DFT results

r²SCAN+rVV10 with HSE06 band edges gives a Se atom occupying an As lattice site in LiBaAs (P6̄m2) a transition level above valence band (+1/0) of 1.22 eV and a transition level below conduction band (+1/0) of 0.01 eV.
r²SCAN+rVV10 with HSE06 band edges gives a Ce atom occupying a Cd lattice site in CdZn₄Te₄S (Imm2) (remark: further charges may be stable) a transition level above valence band (+1/0) of 1.79 eV and a transition level below conduction band (+1/0) of 0.23 eV.
r2SCAN meta-GGA predicts that Al on Ga's site next to C on O's site in β-Ga2O3 (C2/m) has a transition level above valence band (0/-1) of 2.69 eV and a transition level above valence band (-1/-2) of 3.18 eV.
DD-RSH-CAM predicts that antisite Mg on the Hf sublattice in MgHf₂O₅ (Cmcm) has a transition level above valence band (0/-2) of 3.24 eV and a transition level below conduction band (0/-2) of 4.82 eV.